{"formula": "tetragonal Y2Ir4ZnGa3", "sg": "P-4m2, no. 115", "xc": "r²SCAN", "first-neighbor distance r(Ir–Ga) [Å]": 2.42, "first-neighbor distance r(Ir–Zn) [Å]": 2.50, "first-neighbor distance r(Y–Ga) [Å]": 3.17}
{"formula": "rhombohedral Na2BiPuO6", "sg": "R3, no. 146", "xc": "r²SCAN", "first-neighbor distance r(Pu–O) [Å]": 2.00, "first-neighbor distance r(Bi–O) [Å]": 2.28, "first-neighbor distance r(Na–O) [Å]": 2.33}
{"formula": "cubic Ba2IrAgZn6", "sg": "Fm-3m, no. 225", "xc": "r²SCAN", "first-neighbor distance r(Ir–Zn) [Å]": 2.42, "first-neighbor distance r(Ag–Zn) [Å]": 2.50, "first-neighbor distance r(Ba–Zn) [Å]": 3.48}
{"formula": "C15H9N", "sg": "Fdd2", "xc": "r2SCAN+rVV10", "first-neighbor distance r(C–H) [Å]": 1.08, "shortest C–C bond length [Å]": 1.21, "first-neighbor distance r(C–N) [Å]": 1.34}
{"formula": "monoclinic In2NpBr4F2", "sg": "C2/m, no. 12", "xc": "r2SCAN+rVV10", "first-neighbor distance r(Np–F) [Å]": 2.11, "first-neighbor distance r(In–F) [Å]": 2.63, "first-neighbor distance r(Np–Br) [Å]": 2.79}
{"formula": "monoclinic C13H22O2", "sg": "P2_1, no. 4", "xc": "r2SCAN+rVV10", "first-neighbor distance r(H–O) [Å]": 0.99, "first-neighbor distance r(C–H) [Å]": 1.08, "shortest C–C bond length [Å]": 1.33}
{"formula": "monoclinic Tl2Np2HfS6", "sg": "C2/m, no. 12", "xc": "r2SCAN+rVV10", "first-neighbor distance r(Hf–S) [Å]": 2.57, "first-neighbor distance r(Np–S) [Å]": 2.79, "first-neighbor distance r(Tl–S) [Å]": 3.15}
{"formula": "hexagonal ScAg2Al", "sg": "P6_3/mmc, no. 194", "xc": "r²SCAN", "first-neighbor distance r(Ag–Al) [Å]": 2.68, "first-neighbor distance r(Sc–Ag) [Å]": 2.89}